Calculated properties

formula & symmetry & case & method & remark & result \\
\hline
CsDyS₂ & R3̄m & temperature: 300 K & r²SCAN+rVV10 & - & lattice thermal conductivity along the a axis 4.6 W/m·K; lattice thermal conductivity along the b axis 4.6 W/m·K; c-axis lattice thermal conductivity 3.0 W/m·K \\
CsVOF₃ & Pbam & temperature: 300 K & r²SCAN+U & - & κL 1.1 W/m·K; volumetric specific heat at constant volume 2.01 MJ/(m³ K) \\
SrLaAsTe & R3m & temperature: 300 K & r²SCAN+rVV10 & - & κL 6.7 W/m·K; κL (isotopically pure) 6.8 W/m·K; lattice thermal conductivity including grain-boundary scattering (100 nm grains) 4.7 W/m·K; lattice thermal diffusivity 5.5 mm²/s; volumetric specific heat at constant volume 1.22 MJ/(m³ K); heat-capacity-weighted relative anharmonic linewidth (% of phonon frequency) 0.63 \\
Sn₃Se₂S₂ & C2/m & temperature: 600 K & r²SCAN+rVV10 & - & lattice thermal conductivity along the b axis 1.9 W/m·K \\
BaGe₂As₂ & P4₂mc & temperature: 300 K & r²SCAN+rVV10 & - & κL 1.7 W/m·K; κL (isotopically pure) 1.7 W/m·K; lattice thermal conductivity including grain-boundary scattering (100 nm grains) 1.0 W/m·K; lattice thermal diffusivity 1.1 mm²/s; volumetric specific heat at constant volume 1.49 MJ/(m³ K); heat-capacity-weighted relative anharmonic linewidth (% of phonon frequency) 1.4 \\
LaAl(PO₄)₂ & P3̄ & temperature: 300 K & r²SCAN & - & lattice thermal conductivity along the a axis 3.5 W/m·K; lattice thermal conductivity along the b axis 3.5 W/m·K; c-axis lattice thermal conductivity 2.4 W/m·K \\
Mn2GeO4 & Pbam & at 600 K & r²SCAN+U & - & κL 4.4 W/m·K; κL (isotopically pure) 4.5 W/m·K; lattice thermal conductivity including grain-boundary scattering (100 nm grains) 3.8 W/m·K; lattice thermal diffusivity 1.2 mm²/s; volumetric specific heat at constant volume 3.74 MJ/(m³ K); heat-capacity-weighted relative anharmonic linewidth (% of phonon frequency) 5.2 \\
Zn₂PtO₄ & Imma & temperature: 300 K & r²SCAN & - & lattice thermal conductivity along the a axis 15 W/m·K; lattice thermal conductivity along the b axis 28 W/m·K; c-axis lattice thermal conductivity 17 W/m·K \\
6H-BaRuO3 & P63/mmc & at 300 K & r²SCAN & metallic, and in good metals electrons carry most of the heat; the lattice part leaves out scattering by electrons, so may be too high & κL 2.8 W/m·K; κL (isotopically pure) 2.9 W/m·K; lattice thermal conductivity including grain-boundary scattering (100 nm grains) 2.3 W/m·K; lattice thermal diffusivity 1.1 mm²/s; volumetric specific heat at constant volume 2.56 MJ/(m³ K); heat-capacity-weighted relative anharmonic linewidth (% of phonon frequency) 3.2 \\
Ti₃Pt₄Bi₂Sb₂ & I4̄2m & temperature: 600 K & r²SCAN & - & lattice thermal conductivity along the a axis 4.7 W/m·K; lattice thermal conductivity along the b axis 4.7 W/m·K; c-axis lattice thermal conductivity 4.4 W/m·K \\
Cu₆GeMoS₈ & P6₃mc & temperature: 600 K & r²SCAN & - & lattice thermal conductivity along the a axis 3.0 W/m·K; lattice thermal conductivity along the b axis 3.0 W/m·K; c-axis lattice thermal conductivity 2.6 W/m·K \\
CaYCuTeS₂ & Cmcm & temperature: 600 K & r²SCAN & - & κL 1.4 W/m·K; κL (isotopically pure) 1.4 W/m·K; lattice thermal conductivity including grain-boundary scattering (100 nm grains) 1.2 W/m·K; lattice thermal diffusivity 0.86 mm²/s; volumetric specific heat at constant volume 1.67 MJ/(m³ K); heat-capacity-weighted relative anharmonic linewidth (% of phonon frequency) 5.5 \\